Calculations on LiCaZnF6 in P312 with r2SCAN meta-GGA yield a lowest optical phonon at the zone centre (negative if imaginary) of 115.5 cm⁻¹.